DFT results

- La4Bi2O9 (P1), electrons: HSE06 with spin–orbit coupling Seebeck coefficient at 900 K (doping 1e+18 per cm³) -696 μV/K, Seebeck coefficient at 900 K (doping 1e+19 per cm³) -498 μV/K, Seebeck coefficient at 900 K (doping 1e+20 per cm³) -302 μV/K, Seebeck coefficient at 900 K (doping 1e+21 per cm³) -121 μV/K